Calculated properties

- CdIn2SiAs4 (I-42m, tetragonal), holes: HSE06 with spin–orbit coupling highest power factor over relaxation time (300 K) 8.4 ×10¹⁰ W/(m K² s), highest power factor over relaxation time (600 K) 30 ×10¹⁰ W/(m K² s), highest power factor over relaxation time (900 K) 53 ×10¹⁰ W/(m K² s)
- BaMgSi (P4/nmm, tetragonal), holes: HSE06 with spin–orbit coupling highest power factor over relaxation time (300 K) 3.8 ×10¹⁰ W/(m K² s), highest power factor over relaxation time (600 K) 9.2 ×10¹⁰ W/(m K² s), highest power factor over relaxation time (900 K) 15 ×10¹⁰ W/(m K² s)
- Cs2HgPdCl6 (I4/mmm, tetragonal), holes: HSE06 with spin–orbit coupling highest power factor over relaxation time (300 K) 9.0 ×10¹⁰ W/(m K² s), highest power factor over relaxation time (600 K) 21 ×10¹⁰ W/(m K² s), highest power factor over relaxation time (900 K) 31 ×10¹⁰ W/(m K² s)
- CsNb(PO4)2 (C2/m, monoclinic), holes: r2SCAN with spin–orbit coupling (remark: The holes are so heavy that they may hop rather than move in bands, which the calculation assumes) highest power factor over relaxation time (300 K) 7.8 ×10¹⁰ W/(m K² s), highest power factor over relaxation time (600 K) 9.8 ×10¹⁰ W/(m K² s), highest power factor over relaxation time (900 K) 11 ×10¹⁰ W/(m K² s)
- Ba3Sc2O5S (P4/mmm, tetragonal), holes: r2SCAN with spin–orbit coupling highest power factor over relaxation time (300 K) 8.0 ×10¹⁰ W/(m K² s), highest power factor over relaxation time (600 K) 21 ×10¹⁰ W/(m K² s), highest power factor over relaxation time (900 K) 30 ×10¹⁰ W/(m K² s)
- LiP5 (Pna21, orthorhombic), electrons: r2SCAN with spin–orbit coupling highest power factor over relaxation time (300 K) 12 ×10¹⁰ W/(m K² s), highest power factor over relaxation time (600 K) 29 ×10¹⁰ W/(m K² s), highest power factor over relaxation time (900 K) 46 ×10¹⁰ W/(m K² s)
- HfNi3 (R-3m, rhombohedral), holes: HSE06 with spin–orbit coupling highest power factor over relaxation time (600 K) 1.0 ×10¹⁰ W/(m K² s), highest power factor over relaxation time (900 K) 5.4 ×10¹⁰ W/(m K² s)
- Ca7H12Cl2 (P-6, hexagonal), electrons: r2SCAN with spin–orbit coupling highest power factor over relaxation time (300 K) 14 ×10¹⁰ W/(m K² s), highest power factor over relaxation time (600 K) 27 ×10¹⁰ W/(m K² s), highest power factor over relaxation time (900 K) 32 ×10¹⁰ W/(m K² s)
- Sb2S3 (R-3m, rhombohedral), electrons: HSE06 with spin–orbit coupling highest power factor over relaxation time (300 K) 3.7 ×10¹⁰ W/(m K² s), highest power factor over relaxation time (600 K) 9.3 ×10¹⁰ W/(m K² s), highest power factor over relaxation time (900 K) 19 ×10¹⁰ W/(m K² s)
- HgSnS (P21/m, monoclinic), electrons: r2SCAN with spin–orbit coupling (remark: The undoped crystal's own electrons and holes change the coefficient by 10 μV/K or more up to 10²⁰ per cm³ at 300 K, up to 10²⁰ at 600 K and up to 10²⁰ at 900 K, and the second set's often at heavier doping and lower temperature too. Those values, of which some even have their sign reversed, hang on the overlap, and on giving electrons and holes the same relaxation time. r2SCAN can close a real gap. HSE06 gives these bands no gap) highest power factor over relaxation time (with a coefficient of at least 100 microvolt per K, 900 K) 75 ×10¹⁰ W/(m K² s)
- Cu2HgSnSe3S (Cm), electrons: r2SCAN with spin–orbit coupling (remark: The undoped crystal's own electrons and holes change the coefficient by 10 μV/K or more up to 10¹⁸ per cm³ at 300 K, up to 10¹⁹ at 600 K and up to 10²⁰ at 900 K, and the second set's often at heavier doping and lower temperature too. Those values hang on the gap, and on giving electrons and holes the same relaxation time. r2SCAN can close a real gap. HSE06 gives these bands a gap of 0.40 eV) highest power factor over relaxation time (with a coefficient of at least 100 microvolt per K, 600 K) 9.8 ×10¹⁰ W/(m K² s), highest power factor over relaxation time (with a coefficient of at least 100 microvolt per K, 900 K) 22 ×10¹⁰ W/(m K² s)
- BaSr4Te5 (I4/mmm, tetragonal), electrons: r2SCAN with spin–orbit coupling highest power factor over relaxation time (300 K) 7.3 ×10¹⁰ W/(m K² s), highest power factor over relaxation time (600 K) 20 ×10¹⁰ W/(m K² s), highest power factor over relaxation time (900 K) 36 ×10¹⁰ W/(m K² s)
- Ho2O2S (P-3m1, trigonal), electrons: r2SCAN with spin–orbit coupling highest power factor over relaxation time (300 K) 6.6 ×10¹⁰ W/(m K² s), highest power factor over relaxation time (600 K) 20 ×10¹⁰ W/(m K² s), highest power factor over relaxation time (900 K) 39 ×10¹⁰ W/(m K² s)
- ZrNiSn half-Heusler, holes: HSE06 with spin–orbit coupling highest power factor over relaxation time (300 K) 17 ×10¹⁰ W/(m K² s), highest power factor over relaxation time (600 K) 40 ×10¹⁰ W/(m K² s), highest power factor over relaxation time (900 K) 67 ×10¹⁰ W/(m K² s)
- Ba2SrS3 (Immm), electrons: HSE06 with spin–orbit coupling highest power factor over relaxation time (300 K) 10 ×10¹⁰ W/(m K² s), highest power factor over relaxation time (600 K) 28 ×10¹⁰ W/(m K² s), highest power factor over relaxation time (900 K) 49 ×10¹⁰ W/(m K² s)
- NaLiY2F8 (Cmcm, orthorhombic), holes: r2SCAN with spin–orbit coupling (remark: The holes are so heavy that they may hop rather than move in bands, which the calculation assumes) highest power factor over relaxation time (300 K) 9.9 ×10¹⁰ W/(m K² s), highest power factor over relaxation time (600 K) 13 ×10¹⁰ W/(m K² s), highest power factor over relaxation time (900 K) 13 ×10¹⁰ W/(m K² s)
- Zr3O3N2 (Cmcm, orthorhombic), holes: r2SCAN with spin–orbit coupling highest power factor over relaxation time (300 K) 30 ×10¹⁰ W/(m K² s), highest power factor over relaxation time (600 K) 60 ×10¹⁰ W/(m K² s), highest power factor over relaxation time (900 K) 72 ×10¹⁰ W/(m K² s)
- Rb2ThF6 (P-62m, hexagonal), holes: r2SCAN with spin–orbit coupling (remark: The holes are so heavy that they may hop rather than move in bands, which the calculation assumes) highest power factor over relaxation time (300 K) 12 ×10¹⁰ W/(m K² s), highest power factor over relaxation time (600 K) 14 ×10¹⁰ W/(m K² s), highest power factor over relaxation time (900 K) 14 ×10¹⁰ W/(m K² s)
- CdSiAsP (I212121, orthorhombic), electrons: r2SCAN with spin–orbit coupling highest power factor over relaxation time (300 K) 9.3 ×10¹⁰ W/(m K² s), highest power factor over relaxation time (600 K) 33 ×10¹⁰ W/(m K² s), highest power factor over relaxation time (900 K) 62 ×10¹⁰ W/(m K² s)
- Sr2CaIn2As4 (C2/m), holes: r2SCAN with spin–orbit coupling (remark: The undoped crystal's own electrons and holes change the coefficient by 10 μV/K or more up to 10¹⁸ per cm³ at 600 K and up to 10¹⁹ at 900 K, and the second set's often at heavier doping and lower temperature too. Those values, of which some even have their sign reversed, hang on the gap, and on giving electrons and holes the same relaxation time. r2SCAN usually makes a gap too narrow. HSE06 gives these bands a gap of 0.73 eV) highest power factor over relaxation time (300 K) 7.0 ×10¹⁰ W/(m K² s), highest power factor over relaxation time (600 K) 20 ×10¹⁰ W/(m K² s), highest power factor over relaxation time (900 K) 35 ×10¹⁰ W/(m K² s)
- SrCaZnSbAs (Cmc21, orthorhombic), electrons: HSE06 with spin–orbit coupling highest power factor over relaxation time (300 K) 4.0 ×10¹⁰ W/(m K² s), highest power factor over relaxation time (600 K) 11 ×10¹⁰ W/(m K² s), highest power factor over relaxation time (900 K) 23 ×10¹⁰ W/(m K² s)
- 2H-MoSe2, holes: r2SCAN with spin–orbit coupling (remark: The undoped crystal's own electrons and holes change the coefficient by 10 μV/K or more up to 10¹⁸ per cm³ at 900 K, and the second set's often at heavier doping and lower temperature too. Those values hang on the gap, and on giving electrons and holes the same relaxation time. r2SCAN usually makes a gap too narrow. HSE06 gives these bands a gap of 1.37 eV) highest power factor over relaxation time (300 K) 5.5 ×10¹⁰ W/(m K² s), highest power factor over relaxation time (600 K) 19 ×10¹⁰ W/(m K² s), highest power factor over relaxation time (900 K) 37 ×10¹⁰ W/(m K² s)
- Na3Rh(NO2)6 (R-3m, rhombohedral), holes: HSE06 with spin–orbit coupling highest power factor over relaxation time (300 K) 23 ×10¹⁰ W/(m K² s), highest power factor over relaxation time (600 K) 29 ×10¹⁰ W/(m K² s), highest power factor over relaxation time (900 K) 30 ×10¹⁰ W/(m K² s)
- Sr2RhTaO6 (I4/m, tetragonal), electrons: HSE06 with spin–orbit coupling highest power factor over relaxation time (300 K) 14 ×10¹⁰ W/(m K² s), highest power factor over relaxation time (600 K) 36 ×10¹⁰ W/(m K² s), highest power factor over relaxation time (900 K) 66 ×10¹⁰ W/(m K² s)
- SrAg2Te2 (P-3m1, trigonal), electrons: HSE06 with spin–orbit coupling highest power factor over relaxation time (300 K) 1.5 ×10¹⁰ W/(m K² s), highest power factor over relaxation time (600 K) 3.9 ×10¹⁰ W/(m K² s), highest power factor over relaxation time (900 K) 10 ×10¹⁰ W/(m K² s)
- AgAsS (Pnma), electrons: r2SCAN with spin–orbit coupling (remark: The undoped crystal's own electrons and holes change the coefficient by 10 μV/K or more up to 10¹⁹ per cm³ at 300 K, up to 10¹⁹ at 600 K and up to 10²⁰ at 900 K, and the second set's often at heavier doping and lower temperature too. Those values hang on the gap, and on giving electrons and holes the same relaxation time. r2SCAN usually makes a gap too narrow. HSE06 gives these bands a gap of 0.60 eV) highest power factor over relaxation time (with a coefficient of at least 100 microvolt per K, 300 K) 11 ×10¹⁰ W/(m K² s)
- HgP2 (Pna21), holes: HSE06 with spin–orbit coupling highest power factor over relaxation time (with a coefficient of at least 100 microvolt per K, 300 K) 17 ×10¹⁰ W/(m K² s)
- In2WO6 (P42/mnm), holes: HSE06 with spin–orbit coupling highest power factor over relaxation time (300 K) 5.1 ×10¹⁰ W/(m K² s), highest power factor over relaxation time (600 K) 14 ×10¹⁰ W/(m K² s), highest power factor over relaxation time (900 K) 23 ×10¹⁰ W/(m K² s)
- SrBiO2Cl (Cmcm, orthorhombic), holes: r2SCAN with spin–orbit coupling highest power factor over relaxation time (300 K) 13 ×10¹⁰ W/(m K² s), highest power factor over relaxation time (600 K) 22 ×10¹⁰ W/(m K² s), highest power factor over relaxation time (900 K) 29 ×10¹⁰ W/(m K² s)
- Sr4AsNTe (Cmcm), electrons: HSE06 with spin–orbit coupling highest power factor over relaxation time (with a coefficient of at least 100 microvolt per K, 900 K) 13 ×10¹⁰ W/(m K² s)
- Bi6MoO12 (R-3, rhombohedral), electrons: HSE06 with spin–orbit coupling highest power factor over relaxation time (with a coefficient of at least 100 microvolt per K, 300 K) 13 ×10¹⁰ W/(m K² s)
- La2Ag2O2SeS (P4mm, tetragonal), electrons: r2SCAN with spin–orbit coupling highest power factor over relaxation time (300 K) 2.3 ×10¹⁰ W/(m K² s), highest power factor over relaxation time (600 K) 5.8 ×10¹⁰ W/(m K² s), highest power factor over relaxation time (900 K) 9.3 ×10¹⁰ W/(m K² s)